Calculated properties

r²SCAN+rVV10 gives trigonal CsPuCl6 (P-31c) a nearest-neighbour bond length d(Pu–Cl) of 2.51 angstrom and a nearest-neighbour bond length d(Cs–Cl) of 3.56 angstrom.